DFT-r2SCAN gives the thorium ruthenium silicide ThRu<sub>3</sub>Si<sub>2</sub> (P6<sub>3</sub>/mcm) a unit cell volume (Z = 2) of 195.7 Å³ and a volume per atom of 16.31 Å³.
optB86b-vdW gives TlGeIBr2 (Cm) a unit cell volume of 359.2 Å³, a number of formula units Z of 2 and a volume per atom of 35.92 Å³.
DFT-r2SCAN predicts that the zirconium platinum phosphide ZrPt<sub>2</sub>P<sub>2</sub> (P-3m1) has a unit cell volume (Z = 1) of 82.80 Å³.
r2SCAN+U gives NiCo3(PO4)4 (Pm) a unit cell volume (24 atoms) of 262.3 Å³ and a volume per atom of 10.93 Å³.
r2SCAN+D3(BJ) predicts that W2MoSi6 (C222) has a unit cell volume (Z = 2) of 236.4 Å³ and a volume per atom of 13.14 Å³.
optB88-vdW gives the strontium calcium sulfide SrCaS<sub>6</sub> (P-4) a unit cell volume of 171.3 Å³ and a number of formula units Z of 1.
DFT-r2SCAN predicts that intermetallic MgRh<sub>6</sub>Bi<sub>4</sub> (P-6m2) has a unit cell volume (Z = 1) of 212.3 Å³ and a volume per atom of 19.30 Å³.
r2SCAN+U predicts that LiCrF4 (I41md) has a unit cell volume (Z = 4) of 250.1 Å³.
DFT-r2SCAN gives ordered Cd<sub>0.5</sub>Hg<sub>0.5</sub>S (P-4m2) a unit cell volume of 103.3 Å³ and a number of atoms in the cell of 4.
EAM (force field) gives TiCuAl (Imma) a unit cell volume of 182.5 Å³ and a number of atoms in the cell of 12.
DFT-r2SCAN predicts that the calcium carbide Ca<sub>2</sub>C<sub>3</sub> (C2/m) has a unit cell volume (10 atoms) of 145.7 Å³ and a volume per atom of 14.57 Å³.
PET-OMAD-S (machine-learned potential) predicts that Nb<sub>2</sub>SiC (P6<sub>3</sub>/mmc) has a unit cell volume of 109.7 Å³, a number of formula units Z of 2 and a volume per atom of 13.71 Å³.